DFT results

## Au4BrCl3 [Cmm2]
r²SCAN+rVV10 results
volume of the unit cell: 400.2 Å³
number of formula units Z: 2
volume per atom: 25.01 Å³

## C14 Cr2Ti
GGA-PBEsol results
cell volume V: 155.9 Å³
number of atoms in the cell: 12

## monoclinic B6CrNbTa4 [P2/m]
MACE-MPA-0 (machine-learned potential) results
conventional cell volume (12 atoms): 139.6 Å³

## tetragonal CaRh2Sn2 [P4/nmm]
r²SCAN results
unit-cell volume (Z = 2): 213.0 Å³

## A15 AuZr3
GGA-PBE results
cell volume V: 168.4 Å³
number of formula units Z: 2

## rhombohedral Cu6Pb [R-3m]
BEEF-vdW results
unit cell volume (hexagonal axes): 316.7 Å³
number of formula units Z: 3

## trigonal ordered Hf1.5Zr1.5C2 [P3m1]
r²SCAN results
conventional cell volume: 154.7 Å³
number of atoms in the cell: 10

## tetragonal GeO6SnTi2 [P4/mmm]
MACE-MPA-0 (machine-learned potential) results
volume of the conventional unit cell: 120.2 Å³
number of formula units Z: 1

## monoclinic AsLi5O5 [C2/m]
GGA-PBEsol results
conventional cell volume (Z = 2): 192.2 Å³

## orthorhombic Al2GaInNSb3 [Amm2]
vdW-DF2 results
cell volume V: 492.7 Å³
number of formula units Z: 2

## rhombohedral C6Mn21Si2 [R3]
r²SCAN results
unit cell volume (hexagonal axes): 906.5 Å³
number of atoms in the cell: 87

## monoclinic F4Ga2O [P21/c]
r²SCAN results
unit cell volume (Z = 4): 298.5 Å³

## orthorhombic B5N3Sb2 [Imm2]
r²SCAN results
volume of the unit cell: 222.5 Å³
number of atoms in the cell: 20

## rhombohedral AlAsGaN [R3m]
r²SCAN results
cell volume V (hexagonal axes): 392.3 Å³
number of atoms in the cell: 24

## hexagonal Au5Cd [P-62m]
r²SCAN+SOC results
volume of the unit cell: 106.2 Å³
number of atoms in the cell: 6
volume per atom: 17.70 Å³

## orthorhombic NbTi3 [Pmmn]
r²SCAN results
volume of the unit cell: 139.4 Å³
number of atoms in the cell: 8
volume per atom: 17.43 Å³

## hexagonal TaW4Zr [P63mc]
GGA-PBEsol results
cell volume V (12 atoms): 211.4 Å³

## trigonal O5Sc2Zn2 [P-3m1]
r²SCAN results
volume of the conventional unit cell: 104.2 Å³
number of atoms in the cell: 9

## cubic GeO3Sr [Pm-3m]
HSE results
volume of the conventional unit cell (Z = 1): 54.70 Å³

## monoclinic CeO4P
HSE results
unit cell volume: 302.9 Å³
number of atoms in the cell: 24

## monoclinic MgO2Zn [Cm]
GGA-PBEsol results
unit cell volume: 189.6 Å³
number of formula units Z: 4
volume per atom: 11.85 Å³

## rhombohedral GaHgSbTe [R3m]
r²SCAN+rVV10 results
cell volume V (hexagonal axes): 376.9 Å³
number of atoms in the cell: 12

## hexagonal Ag2Ti [P6/mmm]
MACE-MPA-0 (machine-learned potential) results
conventional cell volume (Z = 1): 52.43 Å³

## trigonal As2Ga2MgS4 [P-3m1]
optB86b-vdW results
cell volume (Z = 1): 198.6 Å³
volume per atom: 22.07 Å³